Zn4GaSn (space group F-43m, No. 216) was studied in DFT-r2SCAN, where its cell volume V equals 418.1 Å³ and its number of formula units Z equals 4.
Rh2ZnAl (space group P4/mmm, No. 123) was studied in DFT-r2SCAN, where its cell volume V equals 52.84 Å³, its number of atoms in the cell equals 4 and its volume per atom equals 13.21 Å³.
PdSbO4 (space group P21212) was studied in DFT-r2SCAN, where its cell volume V equals 137.3 Å³, its number of atoms in the cell equals 12 and its volume per atom equals 11.44 Å³.
Zr2CoPtSi2 (space group C2/m, No. 12) was studied in DFT-r2SCAN, where its cell volume V equals 186.4 Å³, its number of formula units Z equals 2 and its volume per atom equals 15.53 Å³.
α-Ga4GeO8 was studied in DFT-PBE, where its cell volume V equals 298.1 Å³, its number of formula units Z equals 2 and its volume per atom equals 11.46 Å³.
TaSiCSn (space group P3m1, No. 156) was studied in rev-vdW-DF2, where its cell volume V equals 207.9 Å³ and its number of formula units Z equals 3.
body-centered cubic tantalum was studied in CHGNet 0.3.0 (machine-learned potential), where its cell volume V (2 atoms) equals 36.72 Å³.
LuMnCo (space group Imma, No. 74) was studied in DFT-PBEsol (remark: not the ground state), where its cell volume V (Z = 4) equals 169.9 Å³.
Within PET-OMat-S (machine-learned potential), SrPtGa3 (space group I4mm, No. 107) is found to have a cell volume V of 211.5 Å³ and a number of atoms in the cell of 10.
osmium (Os) (space group P6_3/mmc, No. 194) was studied in DFT-PBE, where its cell volume V (2 atoms) equals 28.53 Å³.
Within PET-OMat-S (machine-learned potential), KSrAl7Ge (space group P4mm, No. 99) is found to have a cell volume V (Z = 1) of 225.0 Å³.
LiBaBe3F9 (space group R3, No. 146) was studied in DFT-r2SCAN, where its cell volume V (hexagonal axes) equals 570.8 Å³ and its number of formula units Z equals 3.
Within DFT-r2SCAN, Ba2Pd6PtGe (space group C2/m, No. 12) is found to have a cell volume V (Z = 2) of 435.4 Å³.
RbLiFe2O4 (space group I4/mmm, No. 139) was studied in r2SCAN+U, where its cell volume V equals 236.2 Å³ and its number of atoms in the cell equals 16.
Within r2SCAN+rVV10, ammonium tin tribromide (NH4SnBr3) (space group Pnma, No. 62) is found to have a cell volume V of 658.8 Å³ and a number of formula units Z of 4.
TlMnO2 (space group P-1) was studied in DFT-PBEsol, where its cell volume V equals 129.8 Å³ and its number of atoms in the cell equals 8.
chromium(III) fluoride (CrF3) (space group R-3c, No. 167) was studied in SevenNet-l3i5 (machine-learned potential), where its cell volume V (hexagonal axes, 24 atoms) equals 304.5 Å³.
CoIn2SnBi (space group P3m1) was studied in DFT-PBEsol, where its cell volume V (Z = 1) equals 119.9 Å³.
Within DFT-r2SCAN, Bi2RuFeO6 (space group P4/mmm, No. 123) is found to have a cell volume V (10 atoms) of 121.6 Å³.
Within SevenNet-l3i5 (machine-learned potential), YbMg2SbBi (space group P3m1) is found to have a cell volume V of 148.2 Å³ and a number of atoms in the cell of 5.
C4H3FeO4P (space group Cc, No. 9) was studied in rVV10, where its cell volume V equals 696.5 Å³, its number of formula units Z equals 4 and its volume per atom equals 13.39 Å³.
CoNiAl (space group P3m1, No. 156) was studied in PET-OMat-S (machine-learned potential), where its cell volume V equals 35.37 Å³ and its number of formula units Z equals 1.
LaAl(BO3)2 (space group R-3, No. 148) was studied in DFT-r2SCAN, where its cell volume V (hexagonal axes, 30 atoms) equals 316.2 Å³ and its volume per atom equals 10.54 Å³.
Within PET-OMAD-S (machine-learned potential), Cu2CaSiTe4 (space group I-42m, No. 121) is found to have a cell volume V (Z = 2) of 459.3 Å³.